Ti2MoCo in P4/mmm by DFT (r2SCAN) -> E<sub>form</sub> -0.20 eV/atom
MoSi2-type Au2Al in I4/mmm by vdW-DF (remark: doubtful: it includes the strain energy of another functional's geometry) -> E<sub>form</sub> -0.22 eV/atom; vs measured: Au2Al (phase not stated): formation enthalpy -25 kcal/mol (298 K)
Rb3K2AgSb2 in R-3m by DFT (r2SCAN) -> E<sub>form</sub> -0.53 eV/atom
Cs<sub>2</sub>Ga<sub>6</sub>Ge<sub>3</sub>Te<sub>14</sub> in P-3m1, No. 164 by r2SCAN+rVV10 -> E<sub>form</sub> -0.50 eV/atom
Br4ICl3 in Imm2 by HSE06+D3(BJ) (remark: doubtful: it relaxed to a cell whose proportions differ from the given one's by over 8%) -> E<sub>form</sub> -0.28 eV/atom
Be<sub>3</sub>W in P-3m1, No. 164 by DFT (r2SCAN) -> E<sub>form</sub> -0.14 eV/atom
BiInPd<sub>4</sub> in C2/m, No. 12 by DFT (r2SCAN) -> E<sub>form</sub> -0.35 eV/atom
NiO<sub>4</sub>Te in P2<sub>1</sub>/c, No. 14 by r2SCAN+U -> E<sub>form</sub> -1.22 eV/atom
As<sub>3</sub>Ca<sub>2</sub>Ni<sub>4</sub>Rh in P-4m2, No. 115 by DFT (r2SCAN) -> E<sub>form</sub> -0.61 eV/atom
Ru<sub>4</sub>Sn<sub>4</sub>Sr<sub>3</sub> in I-43m, No. 217 by DFT (r2SCAN) -> E<sub>form</sub> -0.38 eV/atom
C<sub>5</sub>MoTi<sub>4</sub> in R-3m, No. 166 by DFT (r2SCAN) -> E<sub>form</sub> -0.80 eV/atom
COsRe<sub>2</sub> in P-6m2, No. 187 by DFT (PBEsol) -> E<sub>form</sub> -0.07 eV/atom